According to DFT-r2SCAN, Zn2La2CuAgP4 in Cm has a volume of the unit cell of 403.2 Å³, a number of atoms in the cell of 20 and a volume per atom of 20.16 Å³. At the optB88-vdW level, In3SbTe2 in Immm shows a unit cell volume (Z = 2) of 363.4 Å³. At the GFN1-xTB (tight binding) level, Al4PAs2Sb in Cmmm shows a unit cell volume of 271.9 Å³, a number of atoms in the cell of 16 and a volume per atom of 16.99 Å³. At the PET-OMAD-S (machine-learned potential) level, TaW3 in Immm shows a unit-cell volume (Z = 2) of 129.0 Å³. According to DFT-r2SCAN, ScCoZn3 in P-1 has a volume of the unit cell of 149.9 Å³ and a number of formula units Z of 2. At the MACE-MPA-0 (machine-learned potential) level, CoNi2 in Cmcm shows a volume of the unit cell (12 atoms) of 131.6 Å³ and a volume per atom of 10.96 Å³. According to DFT-r2SCAN, La2IrRu2Ni in C2/m has a volume of the conventional unit cell of 219.3 Å³ and a number of formula units Z of 2. At the rev-vdW-DF2 level, BiSe2 in C2/m shows a cell volume of 666.5 Å³, a number of atoms in the cell of 24 and a volume per atom of 27.77 Å³. According to DFT-r2SCAN, Y4SnSbSeS in P2/m has a volume of the conventional unit cell (8 atoms) of 211.2 Å³. At the DFT-r2SCAN level, Al6N2P3As in P3m1 shows a unit cell volume (12 atoms) of 206.0 Å³. According to PET-OMat-S (machine-learned potential), BaSmGe2 in Cmcm has a unit cell volume (16 atoms) of 464.9 Å³. At the DFT-r2SCAN level, MnSi in Pm-3m shows a conventional cell volume of 21.16 Å³ and a number of atoms in the cell of 2.